At the SevenNet-l3i5 (machine-learned potential) level, SnGeSi4O12 (C2) shows a conventional cell volume of 510.7 Å³ and a number of formula units Z of 2.